Ca3LaFe4C4 in I4mm, no. 107 / hybrid DFT (HSE06) / volume of the unit cell (24 atoms): 392.8 Å³
beta-CuPd / DFT (PBE) / volume of the unit cell: 27.40 Å³ / number of formula units Z: 1
Ti5Mo2Zn2C6 in R-3m, no. 166 / DFT (r2SCAN) / volume of the unit cell (hexagonal axes): 505.8 Å³ / number of atoms in the cell: 45
Tb2Cr2Fe9Rh6 in R-3m / DFT (PBE) / volume of the unit cell (hexagonal axes, Z = 3): 825.9 Å³
PuIn2Bi in P4/mmm, no. 123 / r²SCAN+rVV10 / volume of the unit cell: 104.9 Å³ / number of formula units Z: 1
BaZrWO6 in P312 / LDA+U / volume of the unit cell: 136.9 Å³ / number of atoms in the cell: 9 / volume per atom: 15.22 Å³
SiGe in R3m, no. 160 / GFN1-xTB (tight binding) / volume of the unit cell (hexagonal axes): 693.5 Å³ / number of formula units Z: 15 / volume per atom: 23.12 Å³
K8Sr8Sn8HCl38F in P1 / r²SCAN+rVV10 / volume of the unit cell: 1684 Å³ / number of formula units Z: 1
ZrSiO4 in F-43m, no. 216 / AM05 / volume of the unit cell: 565.6 Å³ / number of formula units Z: 4
VTa3 in P4/mmm, no. 123 / BLYP / volume of the unit cell: 70.80 Å³ / number of atoms in the cell: 4
PtZnAg2 in P4mm / DFT (r2SCAN) / volume of the unit cell: 63.08 Å³ / number of atoms in the cell: 4 / volume per atom: 15.77 Å³
fcc Ga / MACE-MPA-0 (machine-learned potential) / volume of the unit cell: 75.16 Å³ / number of atoms in the cell: 4
TiAl2 in Immm, no. 71 / DFT (r2SCAN) / volume of the unit cell: 96.66 Å³ / number of atoms in the cell: 6 / volume per atom: 16.11 Å³
W2MoSnC4 in P3m1 / HSE12s+SOC / volume of the unit cell (Z = 1): 103.5 Å³
B2S2O9 in C2, no. 5 / r²SCAN+D4 / volume of the unit cell: 275.6 Å³ / number of atoms in the cell: 26 / volume per atom: 10.60 Å³
NaTa11B4Bi2 in Pmm2 / DFT (r2SCAN) / volume of the unit cell: 296.5 Å³ / number of atoms in the cell: 18 / volume per atom: 16.47 Å³
AgAu5Al2 in Immm / DFT (r2SCAN) / volume of the unit cell: 274.9 Å³ / number of atoms in the cell: 16
ZnGe2O5 in Cmcm / hybrid DFT (HSE06) / volume of the unit cell: 340.8 Å³ / number of atoms in the cell: 32
ScRh3 in Pm-3m / DFT (PBEsol) / volume of the unit cell (4 atoms): 58.06 Å³
TaW in P3m1, no. 156 / DFT (PBEsol) / volume of the unit cell: 102.5 Å³ / number of formula units Z: 3
rock-salt MgSe in Fm-3m / PBEsol+D3 / volume of the unit cell (8 atoms): 158.4 Å³ / volume per atom: 19.80 Å³
HfZr2TiN2 in Pm, no. 6 / DFT (r2SCAN) / volume of the unit cell (6 atoms): 89.82 Å³
Ti5MoAl2 in P-4m2 / DFT (PBEsol) / volume of the unit cell: 127.0 Å³ / number of formula units Z: 1
CsKAuAs in Ama2 / DFT (PBEsol) / volume of the unit cell: 517.7 Å³ / number of formula units Z: 4